{"compound": "NH4ScAs2O7", "space_group": "P2_1/c", "method": "r2SCAN", "hole mass (at 2° from the normal to the ab plane) [m_e]": 2.5, "hole mass (along b) [m_e]": 8.4, "hole mass (at 2° from a) [m_e]": 14}
{"compound": "Ba2InMoO6", "space_group": "R-3m", "method": "r²SCAN+U", "energy above hull [meV/atom]": 73, "density [g/cm³]": 6.48}